Simulation summary

Compound; Symmetry; Case; Functional; Remark; Highest zone-center phonon frequency [cm-1]
BaLa2Se3; P-3m1; +2.4% shear strain between [11-20] and [0001]; DFT (PBEsol); without LO-TO splitting; 190
SbB3O6; C2; -; r2SCAN meta-GGA; without LO-TO splitting; 1480
tetragonal BaCaBiF; P4/nmm, no. 129; -; r2SCAN meta-GGA; without LO-TO splitting; 221
Ba3LaY3O9; R3; -; DFT (PBEsol); without LO-TO splitting; 634
monoclinic MgMn4O8; Pc, no. 7; -; r2SCAN+U; without LO-TO splitting; 672
rhombohedral Sr3ZnPtO6; R-3c, no. 167; -; r2SCAN meta-GGA; without LO-TO splitting; 634
tetragonal MgIn2SnN4; I-42m, no. 121; -; DFT (PBEsol); without LO-TO splitting; 612
Cs4Au6S5; P31m; -; r2SCAN+rVV10; without LO-TO splitting; 354